Simulation summary

B2 HoAu(110) surface, outermost layer HoAu, subsurface HoAu / r2SCAN / mean of the two principal surface stresses (tension positive): 1.8 N/m
Sc3RuSi3(001) surface (Pnma, #62), outermost layer Si, subsurface Sc / r2SCAN / mean of the two principal surface stresses (tension positive): -0.5 N/m
Sc5SbS4(010) surface (Immm, #71), outermost layer Sc5SbS4, subsurface Sc5SbS4 / r2SCAN / mean of the two principal surface stresses (tension positive): 1.8 N/m
hafnium diarsenide(210) surface (Pnma, #62), outermost layer Hf, subsurface As / r2SCAN / mean of the two principal surface stresses (tension positive): 2.1 N/m
Sr3Ag4In4 (Immm), (001) surface, ending in Ag over 2 In / r2SCAN / mean of the two principal surface stresses (tension positive): 0.0 N/m
BaMn2P2(101) surface (I4/mmm, #139), outermost layer a half-occupied layer of Ba, subsurface Mn / r2SCAN / mean of the two principal surface stresses (tension positive): -0.4 N/m
Ca5Zn3(001) surface (I4/mcm, #140), outermost layer a half-occupied layer of Zn, subsurface 2 Ca / r2SCAN / mean of the two principal surface stresses (tension positive): -0.6 N/m
NaTi5Se8(010) surface (C2/m, #12), outermost layer NaTi5Se8, subsurface NaTi5Se8 / r2SCAN / mean of the two principal surface stresses (tension positive): -0.1 N/m